First-principles data

## PuNi3-type GdFe3 (R-3m, #166)
r²SCAN results
volume of the unit cell (hexagonal axes): 574.6 Å³
number of formula units Z: 9

## CuAlSSe (R3m, #160)
PET-MAD-S 1.6 (machine-learned potential) results
volume of the unit cell (hexagonal axes, 12 atoms): 241.0 Å³